Simulation summary

SnZr8 [#139] by r2SCAN => energy above the hull (EAH) 33 meV atom⁻¹, cohesive energy per atom 5.57 eV/atom, electronic DOS g(E_F) 0.99 per eV per atom, Sommerfeld parameter γ from the bare DOS at E_F 21.06 mJ/(mol K²), ρ 6.83 g/cm³, E_form (SOC) -0.155 eV/atom
Ni3N [#182] by PBEsol+DMFT => Sommerfeld coefficient γ 7.756 mJ/(mol K²)
Sr6CaHfB6O18 [#148] by r2SCAN => C_v(50 K) 109 J/(mol K), C_v(100 K) 272 J/(mol K), C_v(200 K) 448 J/(mol K), C_v(298 K) 544 J/(mol K), C_v(600 K) 691 J/(mol K), C_v(1000 K) 752 J/(mol K)
Cu2Mg2CaSi2 [#166] by r2SCAN => energy above the hull (EAH) 31 meV atom⁻¹, cohesive energy per atom 3.57 eV/atom, electronic DOS g(E_F) 0.21 per eV per atom, Sommerfeld parameter γ from the bare DOS at E_F 3.43 mJ/(mol K²), ρ 3.60 g/cm³
AgPdNi2Sc4 [#166] by r2SCAN => energy above the hull (EAH) 38 meV atom⁻¹, cohesive energy per atom 4.54 eV/atom, electronic DOS g(E_F) 0.64 per eV per atom, Sommerfeld parameter γ from the bare DOS at E_F 12.16 mJ/(mol K²), ρ 6.14 g/cm³
Bi3Te4 [#166] by r2SCAN+rVV10 => energy above the hull (EAH) 68 meV atom⁻¹, cohesive energy per atom 2.71 eV/atom, electronic DOS g(E_F) 0.47 per eV per atom, Sommerfeld parameter γ from the bare DOS at E_F 7.77 mJ/(mol K²), ρ 7.83 g/cm³, E_form (SOC) -0.165 eV/atom
RhIn2S4 [#74] by r2SCAN => S_vib at 50 K 25.2 J/(mol K), S_vib at 100 K 70.7 J/(mol K), S_vib at 200 K 154.7 J/(mol K), S_vib at 298 K 215.6 J/(mol K), S_vib at 600 K 331.8 J/(mol K), S_vib at 1000 K 420.0 J/(mol K)
AlRu5Mo2B2 [#127] by r2SCAN => energy above the hull (EAH) 0.0 meV atom⁻¹, cohesive energy per atom 6.27 eV/atom, electronic DOS g(E_F) 0.24 per eV per atom, Sommerfeld parameter γ from the bare DOS at E_F 5.7 mJ/(mol K²), ρ 10.04 g/cm³
Zr3MgN [#221] by PBEsol => lowest zone-centre optic mode frequency (negative when imaginary) 175.1 cm^-1, coefficient of linear expansion at 300 K averaged over the three principal axes 6.447 ppm/K, average Grüneisen parameter at 300 K 1.291, C_p(300 K) 111.25 J/(mol K), S_298.15 136.45 J/(mol K)
BaN2 [#139] by PET-OMAD-S (machine-learned potential) => S_298.15 83.79 J/(mol K)
amorphous Al83Hf17 oxynitride with 43% N by r2SCAN+rVV10 (remark: a learned potential made the glass) => vibrational entropy at 300 K 1.68 k_B per atom, phonon zero-point energy 88.1 meV atom⁻¹
AuPt4Mg5 [#123] by r2SCAN => energy above the hull (EAH) 5 meV atom⁻¹, cohesive energy per atom 4.32 eV/atom, electronic DOS g(E_F) 0.22 per eV per atom, Sommerfeld parameter γ from the bare DOS at E_F 5.1 mJ/(mol K²), ρ 11.52 g/cm³, E_form (SOC) -0.817 eV/atom
SrCaPd2Zn2 [P-3m1] by r2SCAN => energy above the hull (EAH) 22 meV atom⁻¹, cohesive energy per atom 3.09 eV/atom, electronic DOS g(E_F) 0.37 per eV per atom, Sommerfeld parameter γ from the bare DOS at E_F 5.22 mJ/(mol K²), ρ 5.83 g/cm³
MnMg4Te4Se [#82] by r2SCAN+rVV10 => C_v(50 K) 92 J/(mol K), C_v(100 K) 161 J/(mol K), C_v(200 K) 218 J/(mol K), C_v(298 K) 234 J/(mol K), C_v(600 K) 245 J/(mol K), C_v(1000 K) 248 J/(mol K)
GaCo4La [#191] by r2SCAN => energy above the hull (EAH) 96 meV atom⁻¹, cohesive energy per atom 4.41 eV/atom, electronic DOS g(E_F) 0.71 per eV per atom, Sommerfeld parameter γ from the bare DOS at E_F 10.08 mJ/(mol K²), ρ 8.06 g/cm³
SnMnAgSe4 [#74] by r2SCAN => C_v(50 K) 71.4 J/(mol K), C_v(100 K) 128.8 J/(mol K), C_v(200 K) 160.3 J/(mol K), C_v(298 K) 168.0 J/(mol K), C_v(600 K) 172.9 J/(mol K), C_v(1000 K) 174.3 J/(mol K)